## GaRhNb6 (Pm-3, #200)
DFT (r2SCAN) results
energy above hull (E_hull): 17 meV/atom
crystal binding energy relative to isolated atoms: 6.15 eV per atom
density of states at the Fermi energy: 1.08 per eV per atom
unrenormalized Sommerfeld coefficient γ_0: 20.32 mJ/(mol K²)
density ρ: 8.86 g/cm^3

## Sc3NiAl2 (P4/mmm)
DFT (r2SCAN) results
energy above hull (E_hull): 55 meV/atom
crystal binding energy relative to isolated atoms: 4.46 eV per atom
density of states at the Fermi energy: 0.43 per eV per atom
unrenormalized Sommerfeld coefficient γ_0: 6.12 mJ/(mol K²)
density ρ: 3.79 g/cm^3

## GaPtLaSi (Cmcm, #63)
DFT (r2SCAN) results
energy above hull (E_hull): 0.0 meV/atom
crystal binding energy relative to isolated atoms: 5.35 eV per atom
density of states at the Fermi energy: 0.41 per eV per atom
unrenormalized Sommerfeld coefficient γ_0: 3.88 mJ/(mol K²)
density ρ: 8.73 g/cm^3
formation energy with SOC: -1.068 eV per atom

## Nb2PdSe2S4 (C2/m)
r2SCAN+rVV10 results
energy above hull (E_hull): 15 meV/atom
crystal binding energy relative to isolated atoms: 4.88 eV per atom
density of states at the Fermi energy: 0.14 per eV per atom
unrenormalized Sommerfeld coefficient γ_0: 3.06 mJ/(mol K²)
density ρ: 5.17 g/cm^3

## Ga2ZnRu2 (P4/mbm, #127)
DFT (r2SCAN) results
energy above hull (E_hull): 46 meV/atom
crystal binding energy relative to isolated atoms: 4.21 eV per atom
density of states at the Fermi energy: 0.11 per eV per atom
unrenormalized Sommerfeld coefficient γ_0: 1.35 mJ/(mol K²)
density ρ: 9.30 g/cm^3

## antiperovskite InNi3N
DFT (r2SCAN) results
energy above hull (E_hull): 0.0 meV/atom
crystal binding energy relative to isolated atoms: 4.37 eV per atom
density of states at the Fermi energy: 0.30 per eV per atom
unrenormalized Sommerfeld coefficient γ_0: 3.55 mJ/(mol K²)
density ρ: 8.96 g/cm^3

## Cu2Ni12Si7 (P-6, #174)
DFT (r2SCAN) results
energy above hull (E_hull): 26 meV/atom
crystal binding energy relative to isolated atoms: 5.03 eV per atom
density of states at the Fermi energy: 0.33 per eV per atom
unrenormalized Sommerfeld coefficient γ_0: 16.2 mJ/(mol K²)
density ρ: 7.43 g/cm^3

## Ga4Ir2Ba3 (C2/m, #12)
DFT (r2SCAN) results
energy above hull (E_hull): 79 meV/atom
crystal binding energy relative to isolated atoms: 4.02 eV per atom
density of states at the Fermi energy: 0.60 per eV per atom
unrenormalized Sommerfeld coefficient γ_0: 12.69 mJ/(mol K²)
density ρ: 7.57 g/cm^3
formation energy with SOC: -0.489 eV per atom

## NbW4Mo5 (P4/mmm)
DFT (r2SCAN) results
energy above hull (E_hull): 8 meV/atom
crystal binding energy relative to isolated atoms: 6.69 eV per atom
density of states at the Fermi energy: 0.51 per eV per atom
unrenormalized Sommerfeld coefficient γ_0: 12.1 mJ/(mol K²)
density ρ: 13.62 g/cm^3
formation energy with SOC: -0.035 eV per atom

## Y2PdCuAl4 (Amm2)
DFT (r2SCAN) results
energy above hull (E_hull): 7 meV/atom
crystal binding energy relative to isolated atoms: 4.50 eV per atom
density of states at the Fermi energy: 0.26 per eV per atom
unrenormalized Sommerfeld coefficient γ_0: 4.80 mJ/(mol K²)
density ρ: 5.11 g/cm^3

## MoVN2 (P63/mmc, #194)
DFT (r2SCAN) results
energy above hull (E_hull): 38 meV/atom
crystal binding energy relative to isolated atoms: 5.88 eV per atom
density of states at the Fermi energy: 0.36 per eV per atom
unrenormalized Sommerfeld coefficient γ_0: 3.36 mJ/(mol K²)
density ρ: 7.64 g/cm^3

## Hf3NbAl2 (P-3m1)
DFT (r2SCAN) results
energy above hull (E_hull): 31 meV/atom
crystal binding energy relative to isolated atoms: 5.78 eV per atom
density of states at the Fermi energy: 0.82 per eV per atom
unrenormalized Sommerfeld coefficient γ_0: 11.58 mJ/(mol K²)
density ρ: 9.91 g/cm^3
formation energy with SOC: -0.329 eV per atom

## AlMnCr (I4mm, #107)
DFT (r2SCAN) results
energy above hull (E_hull): 63 meV/atom
crystal binding energy relative to isolated atoms: 3.59 eV per atom
density of states at the Fermi energy: 0.60 per eV per atom
unrenormalized Sommerfeld coefficient γ_0: 4.23 mJ/(mol K²)
density ρ: 5.28 g/cm^3

## V5Ta (P63/mmc, #194)
DFT (r2SCAN) results
energy above hull (E_hull): 65 meV/atom
crystal binding energy relative to isolated atoms: 5.22 eV per atom
density of states at the Fermi energy: 1.11 per eV per atom
unrenormalized Sommerfeld coefficient γ_0: 15.78 mJ/(mol K²)
density ρ: 8.45 g/cm^3
formation energy with SOC: -0.006 eV per atom

## AuPt2Sr4 (R-3m, #166)
DFT (r2SCAN) results
energy above hull (E_hull): 59 meV/atom
crystal binding energy relative to isolated atoms: 3.89 eV per atom
density of states at the Fermi energy: 0.61 per eV per atom
unrenormalized Sommerfeld coefficient γ_0: 10.01 mJ/(mol K²)
density ρ: 7.66 g/cm^3
formation energy with SOC: -0.714 eV per atom

## GaCrVC (P-6m2, #187)
DFT (r2SCAN) results
energy above hull (E_hull): 25 meV/atom
crystal binding energy relative to isolated atoms: 4.99 eV per atom
density of states at the Fermi energy: 0.47 per eV per atom
unrenormalized Sommerfeld coefficient γ_0: 4.48 mJ/(mol K²)
density ρ: 6.60 g/cm^3

## CuAgTl2Br6 (P21/c, #14)
r2SCAN+U+rVV10 results
energy above hull (E_hull): 29 meV/atom
density of states at the Fermi energy: 0.21 per eV per atom
unrenormalized Sommerfeld coefficient γ_0: 4.9 mJ/(mol K²)
density ρ: 6.30 g/cm^3
formation energy with SOC: -0.572 eV per atom

## NiCoSi (Pnma, #62)
DFT (r2SCAN) results
energy above hull (E_hull): 6 meV/atom
crystal binding energy relative to isolated atoms: 5.10 eV per atom
density of states at the Fermi energy: 0.53 per eV per atom
unrenormalized Sommerfeld coefficient γ_0: 3.75 mJ/(mol K²)
density ρ: 7.58 g/cm^3

## Pd4NiV (C2/m, #12)
DFT (r2SCAN) results
energy above hull (E_hull): 63 meV/atom
crystal binding energy relative to isolated atoms: 4.43 eV per atom
density of states at the Fermi energy: 0.87 per eV per atom
unrenormalized Sommerfeld coefficient γ_0: 12.30 mJ/(mol K²)
density ρ: 10.54 g/cm^3

## InMg3Ba2 (R-3m, #166)
DFT (r2SCAN) results
energy above hull (E_hull): 27 meV/atom
crystal binding energy relative to isolated atoms: 2.18 eV per atom
density of states at the Fermi energy: 0.80 per eV per atom
unrenormalized Sommerfeld coefficient γ_0: 11.28 mJ/(mol K²)
density ρ: 3.91 g/cm^3

## Am3SbTe2 (Immm, #71)
r2SCAN+rVV10 results
energy above hull (E_hull): 0.0 meV/atom
crystal binding energy relative to isolated atoms: 4.11 eV per atom
density of states at the Fermi energy: 0.67 per eV per atom
unrenormalized Sommerfeld coefficient γ_0: 9.48 mJ/(mol K²)
density ρ: 9.40 g/cm^3
formation energy with SOC: -1.479 eV per atom

## CuPd3La3 (C2/m, #12)
DFT (r2SCAN) results
energy above hull (E_hull): 33 meV/atom
crystal binding energy relative to isolated atoms: 4.70 eV per atom
density of states at the Fermi energy: 0.75 per eV per atom
unrenormalized Sommerfeld coefficient γ_0: 12.39 mJ/(mol K²)
density ρ: 7.91 g/cm^3

## Sn2MgLa (I-42m, #121)
DFT (r2SCAN) results
energy above hull (E_hull): 11 meV/atom
crystal binding energy relative to isolated atoms: 3.67 eV per atom
density of states at the Fermi energy: 0.16 per eV per atom
unrenormalized Sommerfeld coefficient γ_0: 1.56 mJ/(mol K²)
density ρ: 6.05 g/cm^3
formation energy with SOC: -0.628 eV per atom

## Ag4Mg2CaSr (R-3m, #166)
DFT (r2SCAN) results
energy above hull (E_hull): 35 meV/atom
crystal binding energy relative to isolated atoms: 2.57 eV per atom
density of states at the Fermi energy: 0.46 per eV per atom
unrenormalized Sommerfeld coefficient γ_0: 8.64 mJ/(mol K²)
density ρ: 5.11 g/cm^3